Calculated properties

Formula  Space group  Case  Theory  Remark  Result
Ca-Ni-Sn compound Ca3Ni2Sn3  #12  -  r2SCAN  -  C46 -2.6 GPa
calcium niobium oxide CaNb3O6  #71  -  PBEsol+U  without LO-TO splitting  highest phonon wavenumber at q = 0 (without LO–TO splitting) 671 cm-1
platinum arsenide Pt3As2  #15  -  r2SCAN  -  density of states at the Fermi level with spin-orbit coupling 0.34 per eV per atom
rubidium lanthanum zinc sulfide RbLaZnS3  #63  -  HSE06  -  theoretical bandgap 3.66 eV
AsB2Bi  #115  -  PET-OMAD-S (machine-learned potential)  -  polycrystalline shear modulus in the Voigt-Reuss-Hill approximation 67.23 GPa; Young's modulus (Voigt–Reuss–Hill average) 165.0 GPa; second-order elastic constant C11 205.8 GPa; second-order elastic constant C12 30.59 GPa; second-order elastic constant C13 65.54 GPa; second-order elastic constant C33 172.5 GPa
L12 TiNi3  Pm-3m  double counting: fixed, bands: r2scan, kelvin: 600  r2SCAN+DMFT at 600 K with a fixed double counting, paramagnetic  -  paramagnetic DMFT band gap 0.0 eV; m*/m_band (DMFT) 1.15
iron nitride FeN  #216  (331)-oriented surface, terminated by a half-occupied layer of N, with a half-occupied layer of Fe and N beneath, from the bulk band edges  r2SCAN  -  surface ionisation energy 5.06 eV
S6Sb3Te  #11  -  r2SCAN+rVV10  -  mean net atomic charge of Sb from Bader analysis 1.27 e; mean net atomic charge of Te from Bader analysis 0.94 e; mean net atomic charge of S from Bader analysis -0.79 e
SrAl3CmO7  #35  -  r2SCAN  -  E_hull 3 meV/atom; cohesive energy 6.40 eV atom⁻¹; volumetric mass density 5.50 g cm⁻³; total magnetic moment 0.00 μB per formula unit; formation energy E_f calculated with spin–orbit coupling (SOC) -3.375 eV atom⁻¹
chromium iron silicide CrFe14Si  #65  -  r2SCAN  -  g(EF) 0.58 per eV per atom
Sc-Ir-Au-Zn compound Sc4IrAu2Zn  #166  -  r2SCAN  -  C11 181 GPa; C12 93.2 GPa; C13 71.3 GPa; C33 203 GPa; C44 33.5 GPa; C14 -8.3 GPa
Mg-Zr-Bi compound MgZrBi  #129  -  PBEsol+SOC  -  ωp (E ∥ a) 3.4 eV; ħω_p,c 0.66 eV
calcium platinum palladium phosphide Ca2Pt2Pd2P3  #119  (100)-oriented surface, t_film = 6.1 Å  PBEsol  doubtful  density of states within about 0.2 eV of the Fermi energy 0.469 states/eV per atom
Sc-Pt-Zn compound Sc2Pt2Zn3  #12  -  r2SCAN  -  bulk modulus 119 GPa
Ag2GeLaSi  #107  (001) plane strained biaxially by +1.2%  r2SCAN  -  strain along the (001) plane normal -1.052 %
Cl3Cr3I4Se  #156  -  r2SCAN+U+rVV10  -  in-plane (ab) hole effective mass 1.0 m₀; c-axis hole mass mh,c 4.9 m₀